First-principles data

r2SCAN with HSE06 band edges predicts that S vacancy in ZnGa4As4S (space group R3m) (in the growth that favours it most) has a formation energy E_f of the defect with charge +2 for a Fermi level at the top of the valence band of 1.31 eV, a formation energy E_f of the defect with charge +1 for a Fermi level at the top of the valence band of 1.49 eV and a formation energy E_f of the defect with charge 0 for a Fermi level at the top of the valence band of 1.43 eV.